MgSnGe2O6 (R3)
functional: r²SCAN+rVV10
volume of the unit cell (hexagonal axes): 406.0 Å³
number of atoms in the cell: 30
volume per atom: 13.53 Å³

beta-LaSc3(BO3)4 (R32)
functional: DFT-r2SCAN
cell volume (hexagonal axes, 60 atoms): 667.8 Å³

WMo3Se8 (P-6m2)
functional: vdW-DF2
volume of the conventional unit cell: 281.2 Å³
number of formula units Z: 1

PdK2Se2 (No. 36)
functional: DFT-PBEsol
unit cell volume (20 atoms): 545.1 Å³
volume per atom: 27.25 Å³

matlockite-type BaFBr (No. 129)
functional: PET-OMat-S+D3(BJ) (machine-learned potential)
unit-cell volume: 153.6 Å³
number of formula units Z: 2

Cu3Ba2Se2Te2 (No. 139)
functional: DFT-r2SCAN
volume of the conventional unit cell: 491.6 Å³
number of atoms in the cell: 18
volume per atom: 27.31 Å³

SnHgF6 (No. 148)
functional: DFT-r2SCAN
unit cell volume (hexagonal axes, Z = 3): 365.3 Å³

ScGaN2 (No. 12)
functional: DFT-PBEsol
cell volume V (16 atoms): 165.7 Å³

LaYPS (R3m)
functional: rMS-RPBEl
cell volume (hexagonal axes): 293.3 Å³
number of formula units Z: 3

GaIn2Sc2N5 (No. 166)
functional: PET-OMat-S (machine-learned potential)
unit-cell volume (hexagonal axes): 353.3 Å³
number of formula units Z: 3

Co2Fe (No. 160)
functional: DFT-PBEsol
unit cell volume (hexagonal axes): 198.5 Å³
number of formula units Z: 6

LiNa2PO4 (No. 82)
functional: r²SCAN+rVV10
cell volume V: 181.4 Å³
number of atoms in the cell: 16